Cr3B2 (space group P4/mbm) was studied in r2SCAN, where its highest phonon frequency equals 783 cm-1, its mean phonon frequency equals 403 cm-1, its Debye temperature of the mean phonon frequency equals 772 K, its widest phonon gap equals 160 cm-1, its zero point energy equals 74.9 meV/atom and its isochoric specific heat at 298 K equals 0.511 J/(g K).
Al (space group Fm-3m) was studied in r2SCAN, where its highest phonon frequency equals 348 cm-1, its mean phonon frequency equals 231 cm-1, its Debye temperature of the mean phonon frequency equals 443 K, its widest phonon gap equals 0 cm-1, its zero point energy equals 42.9 meV/atom and its isochoric specific heat at 298 K equals 0.829 J/(g K). Experimentally, Al (Fm-3m) has a Debye temperature of 428 K (referred to 0 K).
Mg2PdO4 (space group Cmmm) was studied in r2SCAN, where its highest phonon frequency equals 681 cm-1, its highest longitudinal phonon frequency at gamma equals 681 cm-1, its mean phonon frequency equals 399 cm-1, its Debye temperature of the mean phonon frequency equals 766 K, its widest phonon gap equals 0 cm-1 and its zero point energy equals 74.3 meV/atom.
Within r2SCAN, Mg₃MoO₆ (space group R3̄, no. 148) is found to have a highest phonon frequency of 832 cm-1, a mean phonon frequency of 382 cm-1, a Debye temperature of the mean phonon frequency of 733 K, a widest phonon gap of 46 cm-1, a zero point energy of 71.1 meV/atom and an isochoric specific heat at 298 K of 0.702 J/(g K).
Within r2SCAN, Ca₂InSbO₆ (space group P2₁/c, no. 14) is found to have a highest phonon frequency of 726 cm-1, a highest longitudinal phonon frequency at gamma of 726 cm-1, a mean phonon frequency of 337 cm-1, a Debye temperature of the mean phonon frequency of 647 K, a widest phonon gap of 34 cm-1 and a zero point energy of 62.7 meV/atom.
Mg2InSbN4 (space group Pmn21) was studied in r2SCAN, where its highest phonon frequency equals 736 cm-1, its highest longitudinal phonon frequency at gamma equals 736 cm-1, its mean phonon frequency equals 390 cm-1, its Debye temperature of the mean phonon frequency equals 749 K, its widest phonon gap equals 83 cm-1 and its zero point energy equals 72.6 meV/atom.
MgBr2 (space group P-3m1) was studied in r²SCAN+rVV10, where its highest phonon frequency equals 340 cm-1, its highest longitudinal phonon frequency at gamma equals 340 cm-1, its mean phonon frequency equals 149 cm-1, its Debye temperature of the mean phonon frequency equals 287 K, its widest phonon gap equals 43 cm-1 and its zero point energy equals 27.8 meV/atom.
Within r2SCAN, CaMg2As2 (space group P-3m1) is found to have a highest phonon frequency of 337 cm-1, a highest longitudinal phonon frequency at gamma of 312 cm-1, a mean phonon frequency of 189 cm-1, a Debye temperature of the mean phonon frequency of 362 K, a widest phonon gap of 0 cm-1 and a zero point energy of 35.1 meV/atom.
Within r2SCAN, SrTi₂O₅ (space group C2, no. 5) is found to have a highest phonon frequency of 879 cm-1, a highest longitudinal phonon frequency at gamma of 878 cm-1, a mean phonon frequency of 360 cm-1, a Debye temperature of the mean phonon frequency of 691 K, a widest phonon gap of 0 cm-1 and a zero point energy of 66.9 meV/atom.
Within r2SCAN, BaSbF6 (space group C2/m) is found to have a highest phonon frequency of 535 cm-1.
Within r2SCAN, beta-magnesium sulphate is found to have a highest phonon frequency of 1290 cm-1, a highest longitudinal phonon frequency at gamma of 1290 cm-1, a mean phonon frequency of 521 cm-1, a Debye temperature of the mean phonon frequency of 1000 K, a widest phonon gap of 281 cm-1 and a zero point energy of 96.9 meV/atom.
L12 YPd₃ was studied in r2SCAN, where its highest phonon frequency equals 190 cm-1, its mean phonon frequency equals 127 cm-1, its Debye temperature of the mean phonon frequency equals 244 K, its widest phonon gap equals 0 cm-1, its zero point energy equals 23.6 meV/atom and its isochoric specific heat at 298 K equals 0.236 J/(g K). Experiment gives YPd3 (Pm-3m) a Debye temperature of 312 K (polycrystal, calorimetric, low-temperature specific heat).
DyTaO4 (space group C2/c) was studied in r2SCAN, where its highest phonon frequency equals 840 cm-1, its highest longitudinal phonon frequency at gamma equals 834 cm-1, its mean phonon frequency equals 362 cm-1, its Debye temperature of the mean phonon frequency equals 694 K, its widest phonon gap equals 0 cm-1 and its zero point energy equals 67.3 meV/atom.
ZrNiGe (space group Pnma) was studied in r2SCAN (remark: may be too low, without LO-TO splitting), where its highest phonon frequency equals 284 cm-1.
Within r2SCAN, Pb3O4 (space group Pbam) is found to have a highest phonon frequency of 518 cm-1, a highest longitudinal phonon frequency at gamma of 518 cm-1, a mean phonon frequency of 242 cm-1, a Debye temperature of the mean phonon frequency of 464 K, a widest phonon gap of 32 cm-1 and a zero point energy of 45.0 meV/atom.
AgCuCrF₆ (space group C2/c, no. 15) was studied in r²SCAN+U, where its highest phonon frequency equals 596 cm-1, its highest longitudinal phonon frequency at gamma equals 596 cm-1, its mean phonon frequency equals 266 cm-1, its Debye temperature of the mean phonon frequency equals 511 K, its widest phonon gap equals 73 cm-1 and its zero point energy equals 49.5 meV/atom.
Within r2SCAN, BiSc₃S₆ (space group P2₁/m, no. 11) is found to have a highest phonon frequency of 385 cm-1, a highest longitudinal phonon frequency at gamma of 385 cm-1, a mean phonon frequency of 205 cm-1, a Debye temperature of the mean phonon frequency of 394 K, a widest phonon gap of 0 cm-1 and a zero point energy of 38.2 meV/atom.
type-I clathrate silicon was studied in r2SCAN, where its highest phonon frequency equals 484 cm-1, its mean phonon frequency equals 327 cm-1, its Debye temperature of the mean phonon frequency equals 627 K, its widest phonon gap equals 8 cm-1, its zero point energy equals 60.7 meV/atom and its isochoric specific heat at 298 K equals 0.711 J/(g K). As measured, Si (phase not stated) has a Debye temperature of 645 K (listed as high-temperature value).
BaSrAs₄ (space group Pm, no. 6) was studied in r²SCAN+rVV10 (remark: may be too low, without LO-TO splitting), where its highest phonon frequency equals 252 cm-1.
Within r2SCAN, Li₂ZnW₂O₈ (space group P1̄, no. 2) is found to have a highest phonon frequency of 964 cm-1, a highest longitudinal phonon frequency at gamma of 964 cm-1, a mean phonon frequency of 389 cm-1, a Debye temperature of the mean phonon frequency of 746 K, a widest phonon gap of 12 cm-1 and a zero point energy of 72.3 meV/atom.
strontium germanate (space group P2₁2₁2₁, no. 19) was studied in r2SCAN, where its highest phonon frequency equals 854 cm-1, its highest longitudinal phonon frequency at gamma equals 854 cm-1, its mean phonon frequency equals 346 cm-1, its Debye temperature of the mean phonon frequency equals 665 K, its widest phonon gap equals 64 cm-1 and its zero point energy equals 64.4 meV/atom.
Within r2SCAN, SnGe₄O₉ (space group C2, no. 5) is found to have a highest phonon frequency of 988 cm-1, a highest longitudinal phonon frequency at gamma of 988 cm-1, a mean phonon frequency of 398 cm-1, a Debye temperature of the mean phonon frequency of 764 K, a widest phonon gap of 66 cm-1 and a zero point energy of 74.1 meV/atom.
Within r2SCAN, Na4PbO4 (space group P-1) is found to have a highest phonon frequency of 612 cm-1, a highest longitudinal phonon frequency at gamma of 612 cm-1, a mean phonon frequency of 255 cm-1, a Debye temperature of the mean phonon frequency of 490 K, a widest phonon gap of 128 cm-1 and a zero point energy of 47.5 meV/atom.
Within r²SCAN+U, Ni2FeNbO6 (space group R3) is found to have a highest phonon frequency of 772 cm-1, a highest longitudinal phonon frequency at gamma of 772 cm-1, a mean phonon frequency of 357 cm-1, a Debye temperature of the mean phonon frequency of 684 K, a widest phonon gap of 29 cm-1 and a zero point energy of 66.3 meV/atom.
Within r2SCAN, aurostibite (gold diantimonide) is found to have a highest phonon frequency of 162 cm-1, a mean phonon frequency of 106 cm-1, a Debye temperature of the mean phonon frequency of 204 K, a widest phonon gap of 0 cm-1, a zero point energy of 19.8 meV/atom and an isochoric specific heat at 298 K of 0.166 J/(g K). In experiments on it, the Debye temperature is 152 K (from 197Au recoil-free fraction, Mössbauer recoil-free fraction).
Within r²SCAN+rVV10, ZnAu₂SiTe₄ (space group I4̄2m, no. 121) (remark: has imaginary modes; may be too low, without LO-TO splitting) is found to have a highest phonon frequency of 336 cm-1.
Cs₂Rb₂ZnAs₂ (space group R3̄m, no. 166) was studied in r²SCAN+rVV10, where its highest phonon frequency equals 343 cm-1, its highest longitudinal phonon frequency at gamma equals 343 cm-1, its mean phonon frequency equals 85 cm-1, its Debye temperature of the mean phonon frequency equals 163 K, its widest phonon gap equals 114 cm-1 and its zero point energy equals 15.8 meV/atom.
Within r²SCAN+U, Ba₂Ti₅O₉ (space group Pmm2, no. 25) (remark: has imaginary modes; may be too low, without LO-TO splitting) is found to have a highest phonon frequency of 737 cm-1.
Within r2SCAN, Zr₂TiPd₄Sb₄ (space group I4̄2m, no. 121) is found to have a highest phonon frequency of 240 cm-1, a highest longitudinal phonon frequency at gamma of 238 cm-1, a mean phonon frequency of 153 cm-1, a Debye temperature of the mean phonon frequency of 294 K, a widest phonon gap of 0 cm-1 and a zero point energy of 28.5 meV/atom.
Within r2SCAN, Zr₆Ir₇Al₁₆ (space group Fm3̄m, no. 225) is found to have a highest phonon frequency of 414 cm-1, a mean phonon frequency of 224 cm-1, a Debye temperature of the mean phonon frequency of 430 K, a widest phonon gap of 20 cm-1, a zero point energy of 41.7 meV/atom and an isochoric specific heat at 298 K of 0.278 J/(g K).
RbDyZnTe₃ (space group Cmcm, no. 63) was studied in r²SCAN+rVV10, where its highest phonon frequency equals 196 cm-1, its highest longitudinal phonon frequency at gamma equals 196 cm-1, its mean phonon frequency equals 98 cm-1, its Debye temperature of the mean phonon frequency equals 188 K, its widest phonon gap equals 0 cm-1 and its zero point energy equals 18.2 meV/atom.
Within r2SCAN, YNbRh2Bi2 (space group Pmn21) is found to have a highest phonon frequency of 248 cm-1, a highest longitudinal phonon frequency at gamma of 248 cm-1, a mean phonon frequency of 142 cm-1, a Debye temperature of the mean phonon frequency of 273 K, a widest phonon gap of 0 cm-1 and a zero point energy of 26.4 meV/atom.